{"formula": "Bi₅Nb₃O₁₅", "sg": "Pnc2, #30", "case": "(010) surface, O-terminated, with half a plane of O and O beneath, from the bulk band edges", "xc": "r2SCAN+rVV10", "surface electron affinity [eV]": 5.2}
{"formula": "(NH₄)₂PaF₇ (ammonium heptafluoroprotactinate(V))", "sg": "P2₁/c, #14", "case": "(100) surface, terminated by half a plane of H₂F₂, with H beneath, from the bulk band edges", "xc": "HSE06", "surface electron affinity [eV]": 3.2}
{"formula": "Li₅NbO₅", "sg": "C2/m, #12", "case": "(110) surface, terminated by half a plane of O, with 2 Li beneath, from the bulk band edges", "xc": "r²SCAN", "surface electron affinity [eV]": 2.3}
{"formula": "VOCl", "sg": "Pmmn", "case": "sheet, 2 layers", "xc": "r2SCAN+D3(BJ)", "surface electron affinity [eV]": 5.5}